| compound | symmetry | functional | remark | result |
|---|---|---|---|---|
| BaRh2Mg3 | P6/mmm | HSE06 | - | volume of the unit cell (6 atoms) 132.0 Å³ |
| trigonal cadmium difluoride (CdF2) | P3m1, No. 156 | LDA | - | volume of the unit cell 115.3 Å³; number of atoms in the cell 9 |
| monoclinic Pt2MoO7 | P2_1/c, No. 14 | r²SCAN | - | volume of the unit cell (40 atoms) 441.2 Å³ |
| cubic LiNbIrAl | F-43m, No. 216 | PBEsol | - | volume of the unit cell (16 atoms) 228.7 Å³ |
| orthorhombic ordered Mg0.5Zn0.5Se | Pmn2_1, No. 31 | HSE06 | - | volume of the unit cell 197.3 Å³; number of atoms in the cell 8; volume per atom 24.66 Å³ |
| bcc elemental iron | - | EAM (force field) | - | volume of the unit cell 23.56 Å³; number of atoms in the cell 2 |
| tetragonal SrHg2Mg2 | I4/mmm, No. 139 | HSE06 | - | volume of the unit cell (10 atoms) 269.5 Å³; volume per atom 26.95 Å³ |
| Li2TlPBr6 | R-3 | HSE06 | - | volume of the unit cell (hexagonal axes, 30 atoms) 916.2 Å³ |
| cubic SrLaAgAl | F-43m, No. 216 | MACE-MPA-0 (machine-learned potential) | - | volume of the unit cell 463.8 Å³; number of formula units Z 4; volume per atom 28.99 Å³ |
| tetragonal MnCoNi2Al2 | P4/mmm, No. 123 | r²SCAN | - | volume of the unit cell 71.28 Å³; number of formula units Z 1 |
| rhombohedral Ti2Al3 | R-3m, No. 166 | PBEsol | - | volume of the unit cell (hexagonal axes, 15 atoms) 244.3 Å³ |
| orthorhombic Ti3TaNb2GeSi2 | Imm2, No. 44 | PET-OMAD-S (machine-learned potential) | - | volume of the unit cell (36 atoms) 565.8 Å³ |
| CsCl-type CaPd | - | PBEsol | - | volume of the unit cell 41.77 Å³; number of atoms in the cell 2; volume per atom 20.89 Å³ |
| tetragonal Hf3VCN3 | I4mm, No. 107 | r²SCAN | not the ground state | volume of the unit cell 182.5 Å³; number of atoms in the cell 16; volume per atom 11.41 Å³ |
| tetragonal Ba3Nb2O5S2 | I4/mmm, No. 139 | r²SCAN | - | volume of the unit cell (Z = 2) 420.7 Å³ |
| GdCoSi3 | Fmm2 | PBEsol | - | volume of the unit cell 307.2 Å³; number of atoms in the cell 20; volume per atom 15.36 Å³ |
| tetragonal YNi2P2 | I4/mmm, No. 139 | PBE | - | volume of the unit cell 141.5 Å³; number of atoms in the cell 10; volume per atom 14.15 Å³ |
| tetragonal EuCr2As2 | I4/mmm, No. 139 | r²SCAN | - | volume of the unit cell 199.7 Å³; number of atoms in the cell 10; volume per atom 19.97 Å³ |
| tetragonal IrZrP2 | P4/nmm, No. 129 | r²SCAN | - | volume of the unit cell (Z = 2) 127.9 Å³ |
| monoclinic SnCSi6 | Cm, No. 8 | r²SCAN | - | volume of the unit cell (16 atoms) 301.0 Å³ |
| triclinic C20H16Cu2N4O21V8 | P-1, No. 2 | r2SCAN+rVV10 | - | volume of the unit cell (71 atoms) 797.3 Å³ |
| trigonal CsTlBr2 | P-3m1, No. 164 | PET-MAD-S 1.6 (machine-learned potential) | - | volume of the unit cell 170.2 Å³; number of formula units Z 1 |
| monoclinic Nb2MoS5Se | Cm, No. 8 | rVV10 | - | volume of the unit cell (18 atoms) 357.4 Å³; volume per atom 19.85 Å³ |
| Ta3Nb | Cmmm | PBE | - | volume of the unit cell 146.0 Å³; number of formula units Z 2; volume per atom 18.25 Å³ |